When V₁₂Ge₃As (Fm-3) is calculated with PBEsol, the unit-cell volume is 836.1 Å³ and the number of formula units Z is 4.

We ran PBEsol on ThFe₄Sb₁₂ (Im-3) and found that its unit cell volume is 736.1 Å³ and its number of atoms in the cell is 34.

When ZrAuZn (I4mm) is calculated with PBEsol, the volume of the conventional unit cell is 104.1 Å³, the number of formula units Z is 2 and the volume per atom is 17.34 Å³.

We ran HSE06 on Ca₂Ge₃O₈ (C2/m) and found that its unit cell volume (Z = 2) is 302.1 Å³.

We ran r²SCAN+D3(BJ) on As2Se3 (C2/m) and found that its unit-cell volume (20 atoms) is 479.6 Å³.

When CaPb₄Se₅ (I4/m) is calculated with GFN1-xTB (tight binding), the cell volume V (Z = 2) is 505.0 Å³.

When SnGe₆C (P3m1) is calculated with r2SCAN, the unit cell volume (Z = 1) is 168.9 Å³.

When TlMgZnBO3Br2 (R3) is calculated with r2SCAN, the unit cell volume (hexagonal axes) is 626.6 Å³ and the number of formula units Z is 3.

When TiInSn (P2₁/m) is calculated with r2SCAN, the unit-cell volume (6 atoms) is 124.4 Å³ and the volume per atom is 20.74 Å³.

When MnFe₂Co₂ (R-3m) is calculated with r2SCAN, the unit-cell volume (hexagonal axes) is 176.7 Å³ and the number of formula units Z is 3.

When SrTiP₂O₈ (C2/m) is calculated with PET-OMat-S (machine-learned potential), the conventional cell volume (Z = 2) is 323.5 Å³.

We ran GFN1-xTB (tight binding) on TaSi₃C₄ (P3m1) and found that its conventional cell volume is 95.43 Å³ and its number of formula units Z is 1.